{"formula": "Ga6PtNi3La", "sg": "Amm2, orthorhombic", "xc": "r²SCAN", "conventional cell volume [Å³]": 342.2, "number of formula units Z": 2}
{"formula": "Bi2Si2O7", "sg": "C2/m, monoclinic", "xc": "r²SCANh", "conventional cell volume (22 atoms) [Å³]": 302.9}
{"formula": "FeY2S5", "sg": "P2_1, monoclinic", "xc": "r²SCAN+rVV10", "conventional cell volume (80 atoms) [Å³]": 1520, "volume per atom [Å³]": 19.00}
{"formula": "langasite-type calcium tantalum gallium silicate", "xc": "optB88-vdW", "conventional cell volume (23 atoms) [Å³]": 287.5, "volume per atom [Å³]": 12.50}